| Crystal | Symmetry | Case | Functional | Remark | Energy per atom referenced to the Cm atomic arrangement [meV atom⁻¹] |
|---|---|---|---|---|---|
| monoclinic Sc2AlNbO7 (scandium aluminum niobium oxide) | #12 | ordered, space group C2/m, 0% unlike pairs | HSE | doubtful: it includes the strain energy of another functional's geometry | 88.74 |